Computed values

Hf₂TiSnO₈ (P2, monoclinic) by PBE+U => unit-cell volume (12 atoms) 166.9 Å³, volume per atom 13.91 Å³
vacancy-ordered double perovskite Cs2SnBr6 (Fm-3m) by r2SCAN meta-GGA => volume of the unit cell 1327 Å³, number of formula units Z 4
Mg₃As₂ (C2/m, monoclinic) by PET-OMAD-S (machine-learned potential) => conventional cell volume 209.8 Å³, number of formula units Z 2
NaCl-type DyAs by MS2 => volume of the unit cell (8 atoms) 190.7 Å³
Sc₃Cu₂Ga (P3̄m1, trigonal) by r2SCAN meta-GGA => cell volume 211.0 Å³, number of formula units Z 2, volume per atom 17.58 Å³
B2 ScAg (Pm3̄m, cubic) by DFT (PBEsol) => cell volume (Z = 1) 38.64 Å³, volume per atom 19.32 Å³
TaMoS2Se2 (P-6m2) by rev-vdW-DF2 => cell volume V 119.2 Å³, number of atoms in the cell 6
VRuCoSi₃ (R3m, rhombohedral) by r2SCAN meta-GGA => cell volume (hexagonal axes) 251.3 Å³, number of formula units Z 3, volume per atom 13.96 Å³